tetragonal Li2HgCl4 (space group I-42m) was studied in r2SCAN+rVV10, where its total magnetic moment equals 0.00 μB/formula unit.
Within DFT (r2SCAN), monoclinic La3Th4Ga3 (space group P21/m) (remark: the magnetic order is undecided) is found to have a net moment of 1.05 μB/formula unit.
C-type Gd2O3 was studied in PBEsol+U (remark: other calculations of this phase find no net moment), where its total magnetic moment equals 14.0 μB/formula unit.
Within DFT (r2SCAN), tetragonal Hf2W3Re2 (space group I4/mmm) is found to have a total spin moment of 0.00 μB/formula unit.
orthorhombic Mn4O3F5 (space group Imm2) was studied in PBE+U (remark: other calculations of this phase find no net moment), where its total spin moment equals 17.00 μB/formula unit.
brownmillerite Sr2Fe2O5 (space group Ima2) was studied in r2SCAN+U, where its total magnetic moment equals 0.00 μB/formula unit.
Within optB86b-vdW, TaS2 (space group P63mc) is found to have a M_tot of 0.00 μB per formula unit.
Within DFT (r2SCAN), monoclinic MoInO4 (space group P21/c) is found to have a net magnetic moment of 1.00 μB/formula unit.
orthorhombic Cu5Cd2O8 (space group Immm) was studied in DFT (r2SCAN), where its magnetic moment per formula unit equals 2.45 μB.
Within DFT (r2SCAN), ScZr2Si2 (space group P4/mbm) (remark: the magnetic order is undecided) is found to have a total magnetic moment of 0.82 μB per formula unit.
Cs3AgTeSe (space group R3c) was studied in DFT (r2SCAN), where its total spin moment equals 0.00 μB per formula unit.
Within DFT (r2SCAN), Sr3O2(SO4) (space group P21/c) is found to have a M_tot of 0.00 μB per formula unit.
Within DFT (r2SCAN), KRhTe2 (space group R3m) is found to have a net magnetic moment of 0.00 μB/formula unit.
Within DFT-PBEsol, orthorhombic NpSb2 (space group Cmce) (remark: other calculations of this phase find no net moment) is found to have a net moment per formula unit of 3.73 μB.
Within DFT (r2SCAN), BaPaO3 (space group Pm-3m) (remark: other calculations of this phase find no net moment) is found to have a total spin moment of 1.00 μB/formula unit.
cubic LiAl31 (space group Pm-3m) was studied in DFT (r2SCAN), where its magnetic moment per formula unit equals 0.00 μB.
monoclinic Zr3AsTe3 (space group Cm) was studied in r2SCAN+rVV10, where its magnetic moment equals 0.00 μB per formula unit.
Co13Cu2 (space group P-1) was studied in DFT (r2SCAN), where its magnetic moment equals 24.96 μB/formula unit.
orthorhombic Ta5B6 (space group Cmmm) was studied in DFT (r2SCAN), where its total magnetic moment per formula unit equals 0.00 μB.
monoclinic Ca2RhN2 (space group C2/m) was studied in DFT (r2SCAN), where its total spin moment per formula unit equals 0.00 μB.
Within DFT-PBEsol, FeNiB8 (space group C2/m) (remark: another spin order may be lower) is found to have a total magnetic moment per formula unit of 1.03 μB.
Within DFT (r2SCAN), LiCuV2O6 (space group C2/c) is found to have a M_tot of 0.00 μB per formula unit.
monoclinic NbCo2Te3 (space group P21/m) was studied in HSEsol (remark: other calculations of this phase find no net moment), where its total spin moment equals 2.95 μB per formula unit.
monoclinic FeCo2NiB4 (space group Pm) was studied in DFT (r2SCAN) (remark: another spin order may be lower), where its total spin moment per formula unit equals 0.80 μB.
Within r2SCAN+U, cubic CsNiCrBr6 (space group F-43m) is found to have a total magnetic moment per formula unit of 5.00 μB.
monoclinic Fe3Co5 (space group C2) was studied in DFT (r2SCAN), where its net magnetic moment per f.u. equals 18.18 μB.
Within DFT (r2SCAN), Fe2Co5 (space group R-3m) is found to have a total magnetic moment per formula unit of 14.62 μB.
Within DFT (r2SCAN), monoclinic UMn2 (space group C2/m) is found to have a total spin moment of 0.00 μB per formula unit.
Within r2SCAN+rVV10, orthorhombic MgSb2Se4 (space group Cmc21) is found to have a total spin moment per formula unit of 0.00 μB.
monoclinic Fe3Pt5Ni2 (space group P2/m) was studied in DFT (r2SCAN) (remark: another spin order may be lower), where its total spin moment equals 13.43 μB/formula unit.
rhombohedral Ti3Sn2O8 (space group R-3m) was studied in DFT (r2SCAN), where its net magnetic moment per f.u. equals 0.00 μB.
Within DFT-PBEsol, half-Heusler MnPtSn (space group F-43m) is found to have a magnetic moment of 3.52 μB per formula unit.